First-principles data

r²SCAN predicts that Ca₃Y (space group No. 166) has a formation energy relative to the convex hull of 65 meV/atom, an E_coh per atom of 2.53 eV per atom, a density of states at the Fermi energy of 1.00 per eV per atom, an unrenormalized Sommerfeld coefficient γ0 of 9.44 mJ/(mol K²) and a crystal density of 2.16 g/cm3.
r²SCAN predicts that PuOsGeH₂ (space group No. 63) has a formation energy relative to the convex hull of 4 meV/atom, an E_coh per atom of 4.44 eV per atom, a density of states at the Fermi energy of 0.27 per eV per atom, an unrenormalized Sommerfeld coefficient γ0 of 3.20 mJ/(mol K²), a crystal density of 13.63 g/cm3 and a formation energy with SOC of -0.447 eV per atom.
r²SCAN gives La3FeIn (space group Pm-3m) a formation energy relative to the convex hull of 152 meV/atom, an E_coh per atom of 3.93 eV per atom, a density of states at the Fermi energy of 0.90 per eV per atom, an unrenormalized Sommerfeld coefficient γ0 of 10.55 mJ/(mol K²) and a crystal density of 6.73 g/cm3.
r²SCAN gives YZrAg₆ (space group No. 25) a formation energy relative to the convex hull of 29 meV/atom, an E_coh per atom of 3.52 eV per atom, a density of states at the Fermi energy of 0.53 per eV per atom, an unrenormalized Sommerfeld coefficient γ0 of 10.00 mJ/(mol K²) and a crystal density of 8.96 g/cm3.
When GdC2 (I4/mmm) is measured, the density is 6.94 g/cm³ (X-ray density). r²SCAN predicts that GdC2 (space group I4/mmm) has a formation energy relative to the convex hull of 31 meV/atom, an E_coh per atom of 6.73 eV per atom, a density of states at the Fermi energy of 0.26 per eV per atom, an unrenormalized Sommerfeld coefficient γ0 of 1.80 mJ/(mol K²) and a crystal density of 6.93 g/cm3.
When CeRu2Al10 (Cmcm) is measured, the Sommerfeld coefficient is 23 mJ/(mol K²) (YbFe2Al10 type, single crystal, low-temperature ordered state, below 27 K transition, relaxation calorimetry). r²SCAN predicts that CeRu₂Al₁₀ (space group No. 63) has a formation energy relative to the convex hull of 0.0 meV/atom, an E_coh per atom of 4.60 eV per atom, a density of states at the Fermi energy of 0.25 per eV per atom, an unrenormalized Sommerfeld coefficient γ0 of 7.8 mJ/(mol K²) and a crystal density of 4.80 g/cm3.
r²SCAN gives RhPd2Pt (space group P4/mmm) a formation energy relative to the convex hull of 48 meV/atom, an E_coh per atom of 4.81 eV per atom, a density of states at the Fermi energy of 1.10 per eV per atom, an unrenormalized Sommerfeld coefficient γ0 of 10.36 mJ/(mol K²), a crystal density of 14.3 g/cm3 and a formation energy with SOC of 0.024 eV per atom.
r²SCAN gives SrAgIn5 (space group P4/mmm) a formation energy relative to the convex hull of 60 meV/atom, an E_coh per atom of 2.63 eV per atom, a density of states at the Fermi energy of 0.45 per eV per atom, an unrenormalized Sommerfeld coefficient γ0 of 7.42 mJ/(mol K²) and a crystal density of 6.95 g/cm3.